Calculated properties

When a (20-1)-oriented surface of scandium germanide (Sc5Ge2) (C2/c, no. 15) is calculated with r2SCAN (remark: on (20−1), next to Sc), the r²SCAN barrier height ΔE‡ for dissociating adsorbed NH3 is 0.70 eV, the ETS for NH3 dissociation in r2SCAN is -0.613 eV and the NH3 dissociated-state energy with the fragments next to each other (r2SCAN meta-GGA) is -2.98 eV.
We ran HSE06 on holes trapped by the film itself in amorphous O57.14Al28.57Mg14.29 (site-averaged) (remark: this method failed its lab check; a learned potential made the glass) and found that its effective electron–electron correlation energy U (charge state +1) is -0.11 eV.
When a Cu-site vacancy in Cu2Al2Se3S (C2, no. 5) is calculated with HSE06, the acceptor ionization energy (0/-) is 0.12 eV and the charge-state transition level (0/-) under the CBM is 2.34 eV.
When a Br-on-S substitution in Rb2S2 (rubidium disulfide) (P-62m, no. 189) (4h site at (1/3, 2/3, 0.18)) is calculated with r²SCAN+rVV10 with HSE06 band edges, the emission linewidth at room temperature for electron capture by the 0 charge state is 0.50 eV.
We ran r²SCAN+U on double perovskite barium nickel tungstate and found that its average vibrational frequency of the barium atoms is 114 1/cm, its average vibrational frequency of the nickel atoms is 199 1/cm, its average vibrational frequency of the tungsten atoms is 198 1/cm and its average vibrational frequency of the oxygen atoms is 417 1/cm.
When calcium beryllium antimonide (CaBe2Sb2) (C2/m, no. 12) is calculated with HSE06, the theoretical bandgap energy is 0.57 eV.
We ran r²SCAN+D3(BJ) on BSe (P-3m1) and found that its frequency of the lowest Γ-point optical mode (negative values denote imaginary frequencies) is 132.1 1/cm, its mean phonon thermal conductivity κph at a temperature of 300 K is 75.83 W/mK, its κph(300 K) perpendicular to the c axis is 111.5 W/mK and its direction-averaged lattice contribution to the thermal conductivity at room temperature with every element isotopically pure is 152.0 W/mK.
We ran r2SCAN on potassium silver zinc fluoride (K3AgZn2F9) (P-3m1, no. 164) and found that its mean K Bader volume is 18.7 Å^3, its mean Ag Bader volume is 14.4 Å^3, its mean Zn Bader volume is 8.2 Å^3 and its mean F Bader volume is 14.0 Å^3.